Computed values

r2SCAN+rVV10+SOC gives SrYAgS2Se in Cmcm a volume of the conventional unit cell (Z = 4) of 573.8 Å³.
r²SCAN gives tetragonal FeCo2PdN in #123 a unit cell volume (5 atoms) of 55.20 Å³.
r2SCAN+rVV10 gives monoclinic FeOI in #13 a cell volume (Z = 2) of 122.2 Å³.
r²SCAN gives orthorhombic K3OsN3 in #63 a unit cell volume (Z = 4) of 607.0 Å³.
r2SCAN+rVV10 predicts that NdScTe6 in Pm has a unit cell volume (Z = 1) of 257.9 Å³.
GGA-PBE predicts that In3Ga2AsN6 in P3m1 has a volume of the conventional unit cell of 173.2 Å³ and a number of atoms in the cell of 12.
PET-MAD-S 1.6 (machine-learned potential) predicts that Pb3S2Se in P-3m1 has a unit cell volume of 166.0 Å³, a number of atoms in the cell of 6 and a volume per atom of 27.67 Å³.
r²SCAN predicts that rhombohedral LaY2Mg9 in #166 has a conventional cell volume (hexagonal axes, 36 atoms) of 941.4 Å³.
MACE-MPA-0 (machine-learned potential) gives tetragonal LaScAl2O6 in #123 a unit cell volume (Z = 1) of 103.7 Å³.
SevenNet-0+D3(BJ) (machine-learned potential) gives GaAlS3 in Cm a unit cell volume of 375.4 Å³ and a number of formula units Z of 4.
MACE-MPA-0 (machine-learned potential) predicts that monoclinic TaNbMo2 in #10 has a unit cell volume of 67.23 Å³ and a number of atoms in the cell of 4.
r²SCAN predicts that monoclinic Zn2Ge2AsP3 in #5 has a conventional cell volume of 328.2 Å³ and a number of formula units Z of 2.
GGA-PBE predicts that tetragonal PrBi2O4I in #123 has a cell volume of 159.6 Å³ and a number of formula units Z of 1.
SevenNet-0 (machine-learned potential) gives monoclinic Ba2Ag5LaSe5S in #8 a conventional cell volume (28 atoms) of 747.9 Å³ and a volume per atom of 26.71 Å³.
GGA-PBEsol gives ullmannite-type IrSbSe in P213 a unit cell volume (Z = 4) of 236.7 Å³.
SevenNet-l3i5+D3(BJ) (machine-learned potential) gives zinc-blende CdTe in F-43m a volume of the conventional unit cell of 278.0 Å³ and a number of atoms in the cell of 8.
GFN1-xTB (tight binding) gives hexagonal TaNbW2Se8 in #187 a cell volume V of 221.3 Å³ and a number of formula units Z of 1.
SevenNet-l3i5 (machine-learned potential) predicts that tetragonal LaCuZnGe2 in #119 has a unit cell volume (10 atoms) of 192.2 Å³.
PBE+D3(BJ) gives BiSbBr6 in R3 a conventional cell volume (hexagonal axes) of 826.8 Å³ and a number of formula units Z of 3.
r2SCAN+rVV10 gives tetragonal NbO2 in #141 a unit-cell volume (12 atoms) of 140.8 Å³.
r2SCAN+rVV10 gives monoclinic Sr24TcSi7O8 in #6 a volume of the conventional unit cell of 1014 Å³, a number of atoms in the cell of 40 and a volume per atom of 25.34 Å³.
SevenNet-l3i5 (machine-learned potential) predicts that monoclinic LuZrPt4 in #12 has a cell volume V (12 atoms) of 218.7 Å³.
SevenNet-0 (machine-learned potential) predicts that trigonal TiSi4C5 in #156 has a unit cell volume (Z = 1) of 109.5 Å³ and a volume per atom of 10.95 Å³.
GGA-PBE predicts that rhombohedral PbHgSTe in #160 has a cell volume V (hexagonal axes) of 434.9 Å³, a number of atoms in the cell of 12 and a volume per atom of 36.24 Å³.